Boltzmann equation in the hybrid HSE06 predicts that orthorhombic Mo5TeO16 has a proportion of lattice thermal conductivity due to interband phonon tunnelling at 300 K (Boltzmann transport, HSE06) of 29.72 %, a HSE06 Boltzmann-transport lattice thermal conductivity anisotropy (highest/lowest direction) at 300 K of 1.12, a phonon thermal conductivity κph at 300 K in the direction of poorest heat conduction, calculated with HSE06 of 1.89 W m⁻¹ K⁻¹, a phonon ⟨Γ/ω⟩ at 300 K (HSE06, BTE) of 2.97 % and an average lattice thermal conductivity at 300 K from the Boltzmann transport equation (HSE06) of 2.01 W m⁻¹ K⁻¹.

r2SCAN gives orthorhombic Sr3Mn2N4 (Pnna, #52) a splitting between the top valence band and the next same-spin band of 0.11 eV.

LDA predicts that Ti2CSi (P63/mmc) has a DOS near EF (about ±0.4 eV) of 0.393 states/eV per atom.

G0W0 with spin-orbit coupling predicts that CsLaZnTe3 (Cmcm) has a calculated energy band gap of 2.5 eV. Experiment gives CsLaZnTe3 (Cmcm) a band gap of 2.12 eV (orthorhombic, approximate).

r2SCAN gives MnCu3 (I4/mmm) a shear modulus of 60.8 GPa, a tensile modulus of 159 GPa, a Poisson's ratio of 0.30, a D_calc of 8.25 g cm⁻³, a bulk modulus of 135 GPa and a universal elastic anisotropy index of 1.5.

r2SCAN+rVV10 with HSE06 band edges predicts that the Bi vacancy in monoclinic Sr4BiI5 (C2/m, #12) (in the growth environment that most promotes this defect) (remark: further charges may be stable) has a formation energy in the +3 charge state with the Fermi level at the valence band maximum of -0.87 eV, a formation energy in the +2 charge state with the Fermi level at the valence band maximum of -1.14 eV, a formation energy in the +1 charge state with the Fermi level at the valence band maximum of -0.82 eV and a formation energy in the 0 charge state with the Fermi level at the valence band maximum of 1.06 eV.

r2SCAN gives tetragonal BaCaZrTiO6 (P4mm, #99) (remark: doubtful) an electron effective mass m* of 0.77 m_0.

HSE06 gives the (101) facet of orthorhombic Mn(OH)Cl (Pnma, #62) (top layer Cl, then Cl, from the bulk band edges) a conduction band minimum below the vacuum level of 2.6 eV.

r2SCAN + SOC predicts that electron carriers in orthorhombic NbOF3 (niobium oxytrifluoride) (Cmcm, #63) has a peak thermoelectric power factor per relaxation time at 300 K of 14 ×10¹⁰ W/(m K² s), a peak thermoelectric power factor per relaxation time at 600 K of 29 ×10¹⁰ W/(m K² s) and a peak thermoelectric power factor per relaxation time at 900 K of 42 ×10¹⁰ W/(m K² s).

r2SCAN predicts that hexagonal TaRhGa (P-6m2, #187) has a formation energy from the elements of -0.5 eV per atom.

r2SCAN+rVV10 gives monoclinic La4BiSb2Te (P2/m, #10) a Vzz(Bi) of 3.35 ×10²¹ V/m², an EFG asymmetry parameter η at the Bi site of 0.33, a Bi quadrupolar coupling magnitude of 34.2 MHz, a highest zero-field quadrupole resonance frequency of the Bi nuclei of 5.65 MHz, a Vzz(Te) of 1.42 ×10²¹ V/m² and an EFG asymmetry parameter η at the Te site of 0.83.

r2SCAN gives tetragonal BeCu2SnTe4 (I-4, #82) (uniaxially strained by -1.6% along [100]) a calculated energy band gap of 0.2 eV.

r2SCAN predicts that Pd6SbTe2 (I4mm) has a spectral reflectance R(λ) at 450 nm of 46 %, a spectral reflectance R(λ) at 550 nm of 57 %, a spectral reflectance R(λ) at 633 nm of 63 % and a spectral reflectance R(λ) at 650 nm of 62 %.

the study of a defect in DD-RSH-CAM (with r2SCAN's lattice and size correction) predicts that a Cr-for-Si substitution in moissanite-6H (silicon carbide) has a defect acceptor ionization energy EA − EV from DD-RSH-CAM of 2.25 eV and a deepest defect level from the nearest band edge (DD-RSH-CAM) of 0.90 eV.

r2SCAN+rVV10 predicts that Si9C7 (R3m) has an atomic volume of 11 A^3/atom.

r2SCAN+rVV10 gives Cs2PaCl7 (C2/c) a ΔE_hull of 18 meV atom⁻¹, an E_coh per atom of 4.07 eV per atom, a D_calc of 3.99 g cm⁻³ and an E_form (SOC) of -2.314 eV per atom.

r2SCAN gives rhombohedral SrY2Mg9 (R-3m, #166) a shear modulus of 25.7 GPa, a tensile modulus of 62.9 GPa, a Poisson's ratio of 0.22, a D_calc of 2.49 g cm⁻³, a bulk modulus of 37.7 GPa and a universal elastic anisotropy index of 0.04.

r2SCAN predicts that monoclinic Ca2HfSnO6 (P2_1/c, #14) (at T = 300 K) has a lattice thermal conductivity (κl) along [100] of 5.8 W m⁻¹ K⁻¹, a phonon thermal conductivity along b of 5.7 W m⁻¹ K⁻¹ and a c-axis lattice thermal conductivity of 5.9 W m⁻¹ K⁻¹.

r2SCAN+rVV10 gives tetragonal Fr5AgPoO2 (P4/mmm, #123) an effective mass of conduction electrons within the a–b plane of 0.43 m_0 and an electron effective mass me* along the c direction of 0.31 m_0.

r2SCAN predicts that tetragonal La5GaSn2 (I4/mcm, #140) has a Ga–Ga nearest-neighbor distance of 3.24 Å, a La–La nearest-neighbor distance of 3.24 Å, a nearest-neighbour bond length d(La–Ga) of 3.28 Å and a nearest-neighbour bond length d(La–Sn) of 3.30 Å.

r2SCAN gives monoclinic Ta6S (at T = 600 K) a frequency at 50% cumulative lattice thermal conductivity for 100 nm grains of 62 cm^-1 and a frequency at 90% cumulative lattice thermal conductivity for 100 nm grains of 172 cm^-1.

r2SCAN+rVV10 predicts that orthorhombic CdIn2Cl4 (Pbam, #55) has a ΔE_hull of 10 meV atom⁻¹, an E_coh per atom of 2.88 eV per atom and a D_calc of 4.16 g cm⁻³.

r2SCAN + SOC predicts that orthorhombic LuIrSi (Pnma, #62) (remark: The undoped crystal's own electrons and holes change the coefficient by 10 μV/K or more up to 10²¹ per cm³ at 300 K, up to 10²¹ at 600 K and up to 10²¹ at 900 K, and the second set's often at heavier doping and lower temperature too. Those values, of which some even have their sign reversed, hang on the overlap, and on giving electrons and holes the same relaxation time. HSE06 gives these bands no gap) has a Sc (undoped, 300 K) of 14 uV/K, a Sc (undoped, 600 K) of 20 uV/K and a Sc (undoped, 900 K) of 21 uV/K.

r2SCAN with HSE06 band edges gives Al on Mg's site in Ba3MgTa2O9 (P-3m1) (remark: further charges may be stable) a number of unpaired electrons per defect of charge +1 of 0.00 and a number of unpaired electrons per defect of charge 0 of 1.

r2SCAN gives BaY2Ni4Ga2 (C2/m) a n(Ba 5p) per atom summed over filled states of 5.9, an occupied Ba 5p band centre relative to EF of -13.55 eV, a n(Y 4d) per atom summed over filled states of 2.1, an occupied Y 4d band centre relative to EF of -2.11 eV, a n(Ni 3d) per atom summed over filled states of 8.9 and an occupied Ni 3d band centre relative to EF of -1.83 eV.

r2SCAN predicts that Pt2Zn (C2/m) has an ε2^inter(3 eV) of 15 and an ε2^inter(5 eV) of 5.9.

QSGW with the vertex gives monoclinic SbOF3 (P2_1/m, #11) a quasiparticle band gap from QSGW including vertex corrections of 7.69 eV and a smallest direct gap in vertex-corrected quasiparticle self-consistent GW of 8.03 eV.

r2SCAN+rVV10 with HSE06 band edges predicts that the Se vacancy in trigonal ordered Hg0.2Cd0.8Se (P3m1, #156) (Wyckoff 1b, x = 1/3, y = 2/3, z = 0.17, at the chemical potential limit most favourable to the defect) (remark: further charges may be stable) has a defect formation energy E^f for a mid-gap Fermi level of 0.99 eV.

mBEEF gives VW3O8 (Immm) a DOS near EF (about ±0.4 eV) of 0.401 states/eV per atom and a highest spin magnetic moment among all atomic sites of 0.000 Bohr magnetons.

r2SCAN predicts that shandite Ni3Sn2S2 has a plasma frequency of 3.3 eV, a ⟨v_F²⟩^(1/2) of 0.41 ×10⁶ m/s, a spin-summed density of states at the Fermi energy of 0.41 per eV per atom, a λep of 0.38, a λtr of 0.36 and a λtr-weighted median phonon energy of 14 meV.

r2SCAN predicts that the (110) surface of NaCuSe2 (Cccm) has a workfunction of 4.4 eV.

r2SCAN gives hexagonal TiMn2GaC2 (P6_3/mmc, #194) an ε2^inter(3 eV) of 18 and an ε2^inter(5 eV) of 12.